Computed values

formula	space group	method	result
delafossite CuGaO$_{2}$	-	DFT-r2SCAN	constant-volume heat capacity at 50 K 14.0 J/(mol K); constant-volume heat capacity at 100 K 32.8 J/(mol K); constant-volume heat capacity at 200 K 60.8 J/(mol K); constant-volume heat capacity at 298 K 76.8 J/(mol K); constant-volume heat capacity at 600 K 92.8 J/(mol K); constant-volume heat capacity at 1000 K 97.2 J/(mol K)
La8SiP3Cl4	R-3m	r2SCAN+rVV10	E above hull 0.0 meV atom⁻¹; E$_{coh}$ 5.29 eV atom⁻¹; electronic density of states at the Fermi level N(E$_{F}$) 0.50 per eV per atom; bare linear specific-heat coefficient γ$_{b}$ 18.9 mJ/(mol K²); ρ 5.27 g/cm3
Ga$_{2}$Mg$_{2}$Ni$_{3}$	R$\bar{3}$m	DFT-r2SCAN	E above hull 109 meV atom⁻¹; E$_{coh}$ 3.55 eV atom⁻¹; electronic density of states at the Fermi level N(E$_{F}$) 0.36 per eV per atom; bare linear specific-heat coefficient γ$_{b}$ 6.02 mJ/(mol K²); ρ 6.14 g/cm3
V10FeCo	I4/mmm	PBEsol+DMFT	Sommerfeld coefficient 41.04 mJ/(mol K²)